r2SCAN+rVV10 gives Li<sub>2</sub>Hg<sub>3</sub>PbBi<sub>4</sub> [Pmmm] a density of 10.50 g/cm³, a decomposition energy (negative if stable) of 37 meV atom⁻¹, a cohesion energy of 2.01 eV atom⁻¹ and a density of states at the Fermi level of 0.37 per eV per atom.
HSE06 predicts that TlPO<sub>4</sub> [I-4] has a theoretical bandgap of 2.99 eV.
r2SCAN predicts that NaTlF<sub>4</sub> [I4<sub>1</sub>/amd] has a density of 6.52 g/cm³, a decomposition energy (negative if stable) of -37 meV atom⁻¹ and a cohesion energy of 3.49 eV atom⁻¹.
r2SCAN gives La<sub>4</sub>Y<sub>7</sub>Mg<sub>7</sub>Cu<sub>2</sub> [P4mm] a density of 4.40 g/cm³, a decomposition energy (negative if stable) of 28 meV atom⁻¹, a cohesion energy of 3.32 eV atom⁻¹ and a density of states at the Fermi level of 0.81 per eV per atom.
the learned potential PET-MAD (on structures that it relaxed and DFT didn't) gives delafossite AgScO<sub>2</sub> (ion: Ag, by: vacancy) a silver vacancy migration energy E<sub>m</sub> (machine-learning interatomic potential) of 0.52 eV.
Measurements on Tl2S (R-3) find a density of 8460 kg/m³ (298 K) and a cohesive energy of 2.52 eV per atom (heats of formation). r2SCAN+rVV10 gives Tl<sub>2</sub>S [P-3m1] a density of 8.13 g/cm³, a decomposition energy (negative if stable) of 18 meV atom⁻¹, a cohesion energy of 2.99 eV atom⁻¹ and a density of states at the Fermi level of 0.06 per eV per atom.
revPBE predicts that Al₂LuO₆Y [I-42m] has a theoretical bandgap of 3.91 eV.
r2SCAN+rVV10 predicts that ZnCl2 [Pna21] has a largest squared coupling factor of the longitudinal thickness mode of 3.9 %, a maximum longitudinal piezoelectric coefficient d<sub>33</sub> of 9.4 pC/N, a maximum longitudinal piezoelectric constant e<sub>33</sub> of 0.27 C/m², a highest longitudinal piezoelectric g constant of 180.8 mV m/N, a hydrostatic piezoelectric strain constant of 1.2 pC/N and a maximum shear-mode piezoelectric charge coefficient of 18.8 pC/N.